Computed values

Q: What does DFT (PBEsol) give for CrFeCoGa (#216)?
A: The cell volume V (Z = 4) is 178.6 Å³.

Q: What does r2SCAN meta-GGA give for Sc3Ru2RhSn3 (P-62m)?
A: The cell volume (Z = 1) is 167.6 Å³.

Task: estimate the rSCAN result for yttrium hexaboride (YB6) (#221).
Answer: conventional cell volume (Z = 1) 67.96 Å³

Q: What does r2SCAN meta-GGA give for ZrB3 (#187)?
A: The volume of the conventional unit cell is 765.6 Å³ and the number of formula units Z is 20.

Q: What does r2SCAN meta-GGA give for ThAg2P2 (#164)?
A: The unit cell volume is 105.3 Å³ and the number of formula units Z is 1.

Task: estimate the DFT (PBEsol) result for NaAgBaMnV2O8 (#156).
Answer: volume of the unit cell (14 atoms) 189.7 Å³

Task: estimate the r2SCAN meta-GGA result for Sn5As4S (I4/mmm).
Answer: unit cell volume (Z = 2) 477.2 Å³

Task: estimate the revPBE result for CsNaF2 (#166).
Answer: unit cell volume (hexagonal axes) 260.0 Å³ and number of atoms in the cell 12

Task: estimate the r2SCAN meta-GGA result for AgInPb5 (#123).
Answer: cell volume V 210.1 Å³ and number of formula units Z 1

Q: What does r2SCAN meta-GGA give for ZrTiSi (#139)?
A: The volume of the unit cell (Z = 4) is 210.7 Å³ and the volume per atom is 17.55 Å³.

Task: estimate the r2SCAN+U+rVV10 result for Cu7V6O19 (#2).
Answer: unit-cell volume 338.6 Å³ and number of atoms in the cell 32

Q: What does PET-MAD-S 1.6 (machine-learned potential) give for TiIrRhCd (#216)?
A: The unit cell volume is 247.0 Å³, the number of atoms in the cell is 16 and the volume per atom is 15.44 Å³.

Task: estimate the r2SCAN+rVV10 result for defect chalcopyrite cadmium indium telluride.
Answer: cell volume V (14 atoms) 493.8 Å³

Q: What does HSE06 hybrid DFT give for TiSe (P63/mmc)?
A: The unit-cell volume (4 atoms) is 66.61 Å³.

Task: estimate the SevenNet-0 (machine-learned potential) result for BaV3O8 (P21/m).
Answer: conventional cell volume (Z = 2) 342.4 Å³

Task: estimate the DFT-LDA result for tungsten diboride (WB2) (#166).
Answer: conventional cell volume (hexagonal axes, 9 atoms) 83.62 Å³

Q: What does r2SCAN meta-GGA give for NiAs-type CuSn?
A: The volume of the unit cell is 74.32 Å³ and the number of atoms in the cell is 4.

Task: estimate the r2SCAN+rVV10 result for Cu2CdSnSe3S (#8).
Answer: conventional cell volume (Z = 2) 373.1 Å³

Task: estimate the r2SCAN meta-GGA result for TaSi4CGe4 (#160).
Answer: conventional cell volume (hexagonal axes, Z = 3) 585.7 Å³

Task: estimate the r2SCAN meta-GGA result for Ag3TaS4 (#217).
Answer: unit-cell volume (Z = 2) 316.8 Å³ and volume per atom 19.80 Å³

Q: What does HSE06 hybrid DFT give for NaZn2AlSe3S (#8)?
A: The volume of the conventional unit cell is 381.9 Å³, the number of atoms in the cell is 16 and the volume per atom is 23.87 Å³.

Task: estimate the DFT-LDA result for Mo2S3Se (#156).
Answer: volume of the conventional unit cell 104.7 Å³ and number of formula units Z 1

Q: What does DFT (PBEsol) give for Ta2W3 (#12)?
A: The volume of the conventional unit cell (Z = 2) is 163.5 Å³.

Q: What does r2SCAN meta-GGA give for BeAgVO4 (#82)?
A: The volume of the conventional unit cell is 181.0 Å³ and the number of atoms in the cell is 14.